Calculated properties

## Nb<sub>6</sub>MoCo [I4/mmm]
DFT (r2SCAN) results
interband ε2 (0.5 eV): 99
interband ε2 (0.75 eV): 77
interband ε2 (1 eV): 59
interband ε2 (1.25 eV): 45
interband ε2 (1.5 eV): 37
interband ε2 (2 eV): 29

## AgAlSnTe<sub>4</sub> [I-4], at a temperature of 300 K
r2SCAN+rVV10 results
frequency below which heat is carried in 100 nm grains (50%): 30 cm-1
frequency below which heat is carried in 100 nm grains (90%): 55 cm-1

## C<sub>10</sub>H<sub>9</sub>BrN<sub>2</sub>O<sub>3</sub> [P-1]
r2SCAN+rVV10 results
electrons per atom (filled shells, C 2p): 2.6
band centre from the valence band top (filled shells, C 2p): -5.32 eV
electrons per atom (filled shells, H 1s): 0.6
band centre from the valence band top (filled shells, H 1s): -6.07 eV
electrons per atom (filled shells, O 2p): 4.6
band centre from the valence band top (filled shells, O 2p): -4.22 eV

## W<sub>3</sub>MoSe<sub>4</sub>S<sub>4</sub> (0001) [P-6m2], outermost layer Se, subsurface Mo and, on the other side, outermost layer S, subsurface W, S, Se and W
r2SCAN+rVV10 results
mean surface energy: 0.20 J/m²
cleavage energy: 24.7 meV/Å²
mean tensile surface stress averaged over directions: 0.0 N/m

## CdPaTaO<sub>6</sub> [P-31c]
DFT (r2SCAN) results
energy above hull: 104 meV/atom
cohesive energy: 6.54 eV/atom
density: 8.24 g/cm³
formation energy with spin-orbit coupling: -2.946 eV/atom

## BaBi<sub>2</sub>B<sub>4</sub>O<sub>10</sub> [P2<sub>1</sub>/c], Ba vacancy
r2SCAN with HSE06 band edges results
remark: further charges may be stable
zero phonon line (electron capture at charge -1): 3.40 eV
relaxation energy (electron capture at charge -1): 1.15 eV
mean phonon energy (electron capture at charge -1): 94 meV
classical barrier to nonradiative capture (electron capture at charge -1): 1.10 eV
emission peak if radiative (electron capture at charge -1): 2.25 eV
emission width at 300 K (electron capture at charge -1): 0.80 eV

## BaSr<sub>4</sub>Au<sub>2</sub>O<sub>8</sub> [I4/mmm], substitutional Li impurity at the Sr site, optimal growth conditions for forming the defect
r2SCAN with HSE06 band edges results
remark: further charges may be stable
formation energy with Fermi level in mid gap: 0.97 eV

## manganese hexafluorotitanate (MnTiF<sub>6</sub>) [P-1]
HLE16 results
largest spin moment on one atom: 4.727 μB

## Ba<sub>3</sub>Ti<sub>2</sub>MoO<sub>9</sub> [C2/m]
r2SCAN+U results
energy above hull: 4 meV/atom
density: 6.34 g/cm³

## C<sub>13</sub>H<sub>14</sub>Cl<sub>2</sub>CoN<sub>2</sub> [Imm2]
r2SCAN+rVV10 and HSE06 results
elastic constant (C11): 22.9 GPa
elastic constant (C12): 6.3 GPa
elastic constant (C13): 6.6 GPa
elastic constant (C22): 42.6 GPa
elastic constant (C23): 18.1 GPa
elastic constant (C33): 26.3 GPa

## YMgCu10 [R3m]
DFT (r2SCAN) results
bulk modulus: 121 GPa

## CsRb<sub>2</sub>GdF<sub>6</sub> [C2/m]
hybrid DFT (HSE06) results
theoretical band gap: 7.6 eV

## pyrochlore-type scandium disilicate, biaxial ε<sub>∥</sub> = -1%, (111) plane
DFT-PBEsol results
lowest optical phonon at the zone centre (negative if imaginary): -29.49 cm⁻¹
mean electronic relative permittivity: 4.446
long-wavelength refractive index (mean over directions): 2.108
birefringence (extraordinary less ordinary index): 0.003
expt.: unstrained Sc2Si2O7 (C2/m): refractive index = 1.803 (at 589 nm, greatest principal value)

## AgGeSb [P6<sub>3</sub>mc]
DFT (LDA) results
volume: 22 Å³/atom

## Fe<sub>5</sub>Pd<sub>6</sub>Au [Immm]
DFT (r2SCAN) results
magnetisation: 1.24 T
spin polarisation at Fermi level: -54 %

## CeThSn<sub>6</sub> [P4/mmm]
DFT (r2SCAN) results
net moment: 0.0 μB/atom

## Y2Ta2GeSi [P4mm]
DFT-PBEsol results
phonon-limited resistivity at 300 K: 66 μΩ cm

## CaZn<sub>2</sub>Ga<sub>2</sub> [I4/mmm]
DFT (r2SCAN) results
field gradient Vzz (Ca): 1.36 ×10²¹ V/m²
field gradient's asymmetry (Ca): 0.00
quadrupole coupling size (Ca): 1.34 MHz
highest NQR line (Ca): 0.288 MHz
field gradient Vzz (Zn): -2.53 ×10²¹ V/m²
field gradient's asymmetry (Zn): 0.00

## La<sub>5</sub>Pt [Cm]
DFT (r2SCAN) results
magnetisation: 0.010 T
spin polarisation at Fermi level: -3 %

## SrPtGeSi<sub>2</sub> [I4mm]
DFT (r2SCAN) results
absorption of a small sphere in water (400 to 700 nm): 15 μm²/μm³
absorption of a small sphere in water (700 to 1350 nm): 5.2 μm²/μm³

## TbUSe4 [C2/m, #12]
r2SCAN+rVV10 shifted to the HSE06 gap results
refractive index at long wavelengths: 2.72
electronic permittivity: 7.42
refractive index at 589 nm: 3.41
birefringence at long wavelengths: 0.366
birefringence at 589 nm: 0.772
onset of direct absorption at 1 per μm: 1.85 eV

## Li2CaSiO4 [I-42m], at 600 K
DFT (r2SCAN) results
lattice thermal conductivity (a): 4.3 W/(m K)
lattice thermal conductivity (b): 4.3 W/(m K)
lattice thermal conductivity (c): 2.9 W/(m K)

## Zr<sub>2</sub>O [P-3m1]
DFT (r2SCAN) results
states at the Fermi level per eV per atom of its element (Zr 4d): 0.37
states at the Fermi level per eV per atom of its element (O 2p): 0.049

## hafnium oxide (HfO<sub>2</sub>) [Pbca]
DFT (r2SCAN) results
theoretical band gap: 4.6 eV
expt.: HfO2 (phase not stated): band gap = 5.8 eV